Computed values

Sc2O3, O migration by the vacancy mechanism, bixbyite, charge +2 | RPA+ on HSE06's orbitals (remark: not checked against measurements) | migration energy for a nearest-neighbour jump of 2.73 Å 1.01 eV
YPu3O8 in R-3m, #166 | r2SCAN+U | unscreened plasma frequency 1.11 eV | RMS Fermi velocity 1.43 ×10⁵ m/s | resistivity–mean free path product (ρλ) 60.1 ×10⁻¹⁶ Ω m² | plasma frequency along the direction where it is lowest 0.90 eV | maximum Drude plasma frequency 1.21 eV | product of resistivity and electron mean free path along the most favourable axis 52.1 ×10⁻¹⁶ Ω m²
CrF3·9H2O in R3, #146 | r2SCAN+U+rVV10 | ratio of bulk modulus to shear modulus 6.44 | P-wave velocity V_P 4.98 km s⁻¹ | shear wave velocity 1.79 km s⁻¹ | mean acoustic wave velocity 2.03 km s⁻¹ | Debye temperature 295 K | minimum lattice thermal conductivity 1.1 W/(m·K)
La2RuRh3As4 in P-4m2, #115 | r2SCAN meta-GGA | volume 18.5 Å³/atom
SrMnSi in P4/nmm, #129, (100) slab, 7.9 Å slab | DFT-LDA | theoretical VBM–CBM gap 0.00 eV
TlAg2CaCl8 in P2/m, #10 | r2SCAN+rVV10 shifted to the HSE06 gap | theoretical energy difference ΔE (absorption onset minus band gap) 0.00 eV | direct absorption onset at α = 10 μm⁻¹ 0.58 eV | coefficient of direct absorption for 589 nm light 13 per μm
Pb4O(BO3)(PO4) in P21/c, #14, carbon replacing oxygen, 4e Wyckoff site, (x, y, z) = (0.21, 0.72, 0.16) | r2SCAN with HSE06 band edges | number of unpaired electrons in the +4 charge state 0.00 | number of unpaired electrons in the +3 charge state 1 | number of unpaired electrons in the 0 charge state 0.00 | number of unpaired electrons in the -1 charge state 1 | number of unpaired electrons in the -2 charge state 0.00
strontium disulfide in I4/mcm, #140, hydrogen interstitial | r2SCAN with HSE06 band edges | (0/−1) defect level above the top of the valence band 0.63 eV | (0/−1) defect level below the bottom of the conduction band 1.72 eV
CsCl-type cobalt monoaluminide | r2SCAN meta-GGA | mean linear expansion coefficient α at 1000 K 11.1 ×10⁻⁶ K⁻¹ | mean linear expansion coefficient α at 1300 K 11.2 ×10⁻⁶ K⁻¹
BaSrNb2O6 in P4/mmm | r2SCAN meta-GGA | net magnetic moment μ 0.00 Bohr magnetons per atom
BaRuNiGe2 in I-4m2, #119 | DFT-LDA | enthalpy of formation -0.50 eV per atom
Hf2N2Se in P63/mmc, #194 | r2SCAN+D3(BJ) | volume 14.8 Å³/atom
Sm2SCl4 in C2/c, holes | r2SCAN + SOC | highest power factor normalised by the relaxation time at 300 K 11 ×10¹⁰ W/(m K² s) | highest power factor normalised by the relaxation time at 600 K 15 ×10¹⁰ W/(m K² s) | highest power factor normalised by the relaxation time at 900 K 18 ×10¹⁰ W/(m K² s)
Pt2Ag5, (100)-oriented slab, ~9 Å slab cut parallel to the {310} planes of the cubic parent structure | DFT-LDA (remark: doubtful) | density of states within about 0.2 eV of the Fermi energy 0.320 states/eV per atom
titanium(III) chloride in C2/c, #15 | r2SCAN+U+rVV10 | second-order elastic constant C44 6.4 GPa | second-order elastic constant C55 5.7 GPa | second-order elastic constant C66 18.4 GPa | second-order elastic constant C15 1.4 GPa | second-order elastic constant C25 -1.5 GPa | second-order elastic constant C35 0.2 GPa
Fm-3m GeTe(111) on Pnma GeS(100) | r2SCAN+rVV10 | interface separation energy 0.410 J/m^2 | shortest nearest-neighbor distance across the interface 2.92 Å | potential step due to the interface dipole 0.591 eV
Ni2Te in P-3m1 | r2SCAN+rVV10 | Ni 3d contribution to N(E_F) in states per eV per Ni atom 0.70 | Te 5s contribution to N(E_F) in states per eV per Te atom 0.014 | Te 5p contribution to N(E_F) in states per eV per Te atom 0.32
L21 YAu2In | r2SCAN meta-GGA | ω_p 6.4 eV | v_F,rms 0.92 ×10⁶ m/s | density of states at the Fermi level for both spins 0.39 per eV per atom | Eliashberg coupling constant λ 0.72 | transport electron-phonon coupling constant 0.73 | phonon energy ħω where cumulative λ_tr(ω) reaches λ_tr/2 5.0 meV
rhombohedral trinickel carbide | r2SCAN meta-GGA | width of the hyperbolic frequency range 0.00 eV | average interband contribution to Im(ε) in the 800–2500 nm range 38
Mg4B6O12S in I-43m, #217, T = 600 K | r2SCAN meta-GGA | median free path of the heat carriers 51 nm | median heat-carrier speed 4.7 km s⁻¹ | median phonon scattering time for heat-carrying modes 7.8 ps
CrMo2CN2 in P-6m2, #187, (11-20) slab, 4.2 Å slab | r2SCAN meta-GGA | density of states within about 0.2 eV of the Fermi energy 0.650 states/eV per atom
Cs2NaScP2 in Ibam | r2SCAN+rVV10 | magnitude of C_Q(Na) 2.83 MHz | frequency of the uppermost Na NQR line 1.63 MHz | zz component of the Sc electric-field-gradient tensor in its principal axis system -3.13 ×10²¹ V/m² | scandium electric field gradient (EFG) asymmetry parameter 0.43 | magnitude of C_Q(Sc) 16.7 MHz | frequency of the uppermost Sc NQR line 3.50 MHz
IrCu5Al in R3m, #160 | r2SCAN meta-GGA | theoretical VBM–CBM gap 0.00 eV
Fr2GeF6 in P-3m1, #164 | r2SCAN meta-GGA | volume 19.3 Å³/atom